Computed values

A defect pair of an O monovacancy and a substitutional Cl impurity at the O site in baddeleyite (zirconia) was studied in hybrid DFT (HSE06), where its (3+/2+) thermodynamic transition level above the valence band edge equals 3.86 eV, its (3+/2+) thermodynamic transition level below the conduction band edge equals 1.35 eV, its (2+/+) thermodynamic transition level above the valence band edge equals 4.10 eV, its (2+/+) thermodynamic transition level below the conduction band edge equals 1.10 eV, its (+/0) thermodynamic transition level above the valence band edge equals 4.70 eV and its (+/0) thermodynamic transition level below the conduction band edge equals 0.51 eV.
Antisite Mo on the Mg sublattice in majindeite (Mo₃Mg₂O₈) (on the 2b lattice site, (x, y, z) = (1/3, 2/3, 0.44)) was studied in hybrid DFT (HSE06) (remark: further charges may be stable), where its (3+/2+) thermodynamic transition level above the valence band edge equals 0.07 eV, its (3+/2+) thermodynamic transition level below the conduction band edge equals 2.91 eV, its (2+/+) thermodynamic transition level above the valence band edge equals 0.91 eV, its (2+/+) thermodynamic transition level below the conduction band edge equals 2.08 eV, its (+/0) thermodynamic transition level above the valence band edge equals 2.53 eV and its (+/0) thermodynamic transition level below the conduction band edge equals 0.45 eV.
A substitutional N impurity at the S site in SrB₂S₄ (P2₁/c) (4e site (0.47, 0.2, 0.06)) was studied in hybrid DFT (HSE06), where its (+/0) thermodynamic transition level above the valence band edge equals 0.46 eV, its (+/0) thermodynamic transition level below the conduction band edge equals 3.37 eV, its (0/−) thermodynamic transition level above the valence band edge equals 0.69 eV and its (0/−) thermodynamic transition level below the conduction band edge equals 3.13 eV.
A H interstitial defect in calcium nitride fluoride (Fd-3m) was studied in DD-RSH-CAM, where its (+/−) thermodynamic transition level above the valence band edge equals 1.98 eV and its (+/−) thermodynamic transition level below the conduction band edge equals 1.88 eV.
Within r²SCAN with HSE06 band edges, a substitutional P impurity at the Si site in ZnBa₂Si₂O₇ (C2/c) is found to have a (+/−) thermodynamic transition level above the valence band edge of 5.08 eV and a (+/−) thermodynamic transition level below the conduction band edge of 0.83 eV.
A Sb substitutional in t-tellurium was studied in DD-RSH-CAM, where its (0/−) thermodynamic transition level above the valence band edge equals 0.00 eV and its (0/−) thermodynamic transition level below the conduction band edge equals 0.45 eV.
Sc on Hf's site next to a vacancy of O in monoclinic HfO2 (P21/c) was studied in PBE0 (remark: at or just beyond a band edge in HSE06), where its (2−/3−) thermodynamic transition level above the valence band edge equals 6.21 eV and its (2−/3−) thermodynamic transition level below the conduction band edge equals 0.24 eV.
Br on S's site in RuSbS (P21/c) was studied in r²SCAN with HSE06 band edges, where its (+/0) thermodynamic transition level above the valence band edge equals 0.97 eV, its (+/0) thermodynamic transition level below the conduction band edge equals 0.57 eV, its (0/−) thermodynamic transition level above the valence band edge equals 1.19 eV and its (0/−) thermodynamic transition level below the conduction band edge equals 0.35 eV.
Within DD-RSH-CAM, antisite Ti on the Mg sublattice in MgTi₂O₁₀P₂ (P2₁/c) (remark: further charges may be stable) is found to have a (2+/+) thermodynamic transition level above the valence band edge of 3.38 eV, a (2+/+) thermodynamic transition level below the conduction band edge of 3.76 eV, a (+/0) thermodynamic transition level above the valence band edge of 6.44 eV and a (+/0) thermodynamic transition level below the conduction band edge of 0.70 eV.
F on O's site in SrAu2O4 (I41/a) was studied in r²SCAN with HSE06 band edges (remark: further charges may be stable), where its (+/0) thermodynamic transition level above the valence band edge equals 1.89 eV, its (+/0) thermodynamic transition level below the conduction band edge equals 1.36 eV, its (0/−) thermodynamic transition level above the valence band edge equals 2.63 eV and its (0/−) thermodynamic transition level below the conduction band edge equals 0.63 eV.
Within r²SCAN+rVV10 with HSE06 band edges, a substitutional F impurity at the Te site in BiSbTe₃ (R3m) (site at 0 0 0.39, multiplicity 3, Wyckoff letter a) (remark: further charges may be stable) is found to have a (+/−) thermodynamic transition level above the valence band edge of 0.59 eV and a (+/−) thermodynamic transition level below the conduction band edge of 0.05 eV.
Within DD-RSH-CAM, a H interstitial defect in scheelite-type yttrium tantalate is found to have a (+/−) thermodynamic transition level above the valence band edge of 5.00 eV and a (+/−) thermodynamic transition level below the conduction band edge of 2.36 eV.
Within hybrid DFT (HSE06), a Ba monovacancy in Tb₂BaS₄ (Pnma) (remark: 4f levels left out) is found to have a (2+/0) thermodynamic transition level above the valence band edge of 0.42 eV, a (2+/0) thermodynamic transition level below the conduction band edge of 2.16 eV, a (0/2−) thermodynamic transition level above the valence band edge of 0.73 eV and a (0/2−) thermodynamic transition level below the conduction band edge of 1.85 eV.
Within hybrid DFT (HSE06), interstitial Hf in HfSiO4 (I41/amd) is found to have a (+/0) thermodynamic transition level above the valence band edge of 5.64 eV, a (+/0) thermodynamic transition level below the conduction band edge of 1.59 eV, a (3−/4−) thermodynamic transition level above the valence band edge of 6.28 eV and a (3−/4−) thermodynamic transition level below the conduction band edge of 0.95 eV.
Antisite La on the Pd sublattice in PdLaSbO₆ (P312) was studied in r²SCAN with HSE06 band edges (remark: further charges may be stable), where its (0/−) thermodynamic transition level above the valence band edge equals 0.73 eV and its (0/−) thermodynamic transition level below the conduction band edge equals 2.82 eV.
Antisite Sr on the Sn sublattice in SnSrS₃ (Pnma) was studied in hybrid DFT (HSE06) (remark: further charges may be stable), where its (0/2−) thermodynamic transition level above the valence band edge equals 1.32 eV and its (0/2−) thermodynamic transition level below the conduction band edge equals 0.28 eV.
Within hybrid DFT (HSE06), Si on Al's site in MgAl2S4 (R-3m) is found to have a (+/−) thermodynamic transition level above the valence band edge of 1.84 eV and a (+/−) thermodynamic transition level below the conduction band edge of 1.14 eV.
Within hybrid DFT (HSE06), a Sb monovacancy in Sb₄Se₃S₃ (Pmc2₁) (Wyckoff 2b, (x, y, z) = (0.5, 0.42, 0.94)) (remark: further charges may be stable) is found to have a (+/3−) thermodynamic transition level above the valence band edge of 0.73 eV and a (+/3−) thermodynamic transition level below the conduction band edge of 0.76 eV.
A substitutional Al impurity at the Mg site in InMg₂AgSe₄ (Cm) (site at 0.74 0 0.09, multiplicity 2, Wyckoff letter a) was studied in r²SCAN+rVV10 with HSE06 band edges, where its (+/0) thermodynamic transition level above the valence band edge equals 1.13 eV and its (+/0) thermodynamic transition level below the conduction band edge equals 0.03 eV.
Cl on O's site next to Y on Al's site in alpha-Al2O3 (R-3c) was studied in DFT (r2SCAN) (remark: the host may rearrange around Cl_O–Y_Al(-1)), where its (+/−) thermodynamic transition level above the valence band edge equals 7.18 eV.
Within hybrid DFT (HSE06), a substitutional Mg impurity at the Cu site in I-copper tungsten sulfide is found to have a (+/0) thermodynamic transition level above the valence band edge of 1.47 eV and a (+/0) thermodynamic transition level below the conduction band edge of 0.85 eV.
C on Sb's site in In3AlSb4 (I-42m) was studied in hybrid DFT (HSE06), where its (0/−) thermodynamic transition level above the valence band edge equals 0.02 eV and its (0/−) thermodynamic transition level below the conduction band edge equals 0.81 eV.
Within hybrid DFT (HSE06), a Sb interstitial in indium antimonate (P2₁/c) (remark: further charges may be stable) is found to have a (3+/2+) thermodynamic transition level above the valence band edge of 2.53 eV, a (3+/2+) thermodynamic transition level below the conduction band edge of 0.21 eV, a (2+/+) thermodynamic transition level above the valence band edge of 2.64 eV and a (2+/+) thermodynamic transition level below the conduction band edge of 0.10 eV.
Within hybrid DFT (HSE06), a Bi monovacancy in BiSiSe₃ (R-3) is found to have a (2−/3−) thermodynamic transition level above the valence band edge of 0.20 eV and a (2−/3−) thermodynamic transition level below the conduction band edge of 1.10 eV.